First-principles data

| formula | space group | case | theory | result |
|---|---|---|---|---|
| Au8La3Ge3 | C2/m | - | r²SCAN | number of electrons in occupied 4s states per Ge atom 1.6; EF-referenced center of mass of the occupied Ge 4s partial DOS -8.65 eV; number of electrons in occupied 4p states per Ge atom 3.0; EF-referenced center of mass of the occupied Ge 4p partial DOS -3.31 eV |
| Pd2Fe | I4/mmm | - | r²SCAN | shear elastic modulus 62.5 GPa; Young's modulus 168 GPa; Poisson's ratio 0.34; calculated density 10.5 g/cm3; inverse volume compressibility 178 GPa; universal anisotropy factor AU 0.82 |
| Sc5SbSe5 | - | (100)-cut slab, thickness ≈ 12 Å, indices referred to the ordered cell | HSE | calculated energy gap 0.00 eV |
| Nb15Ba2O32 | R-3 | - | r²SCAN | net magnetic moment μ 0.02 μB per atom |
| Mg2B24C | P-4n2 | - | r²SCAN | electron Fröhlich coupling constant 0.415; electron polaron binding energy Ep 14 meV; electron polaron effective mass 0.44 m_e; Fröhlich electron-phonon coupling parameter for holes 0.646; E_bind of the hole polaron 21 meV; h⁺ polaron eff. mass 1.0 m_e |
| ReSi/diamond(110) interface | - | - | r²SCAN | interfacial energy 4.16 J/m2 |
| (210) MgB4 surface | Pnma | - | r²SCAN+rVV10 | VBM depth below vacuum 4.36 eV |
| MoNbSr2O6 | C2/m | - | r²SCAN+U | energy above hull (E_hull) 0.0 meV per atom; calculated density 5.82 g/cm3 |